First-principles data

According to SevenNet-0+D3(BJ) (machine-learned potential), trigonal Te (remark: doubtful: this method may have relaxed the cell to another structure than the given one) has a conventional cell volume of 93.03 Å³ and a number of atoms in the cell of 3.
According to LDA, Mo (Im-3m) has a conventional cell volume (2 atoms) of 29.97 Å³.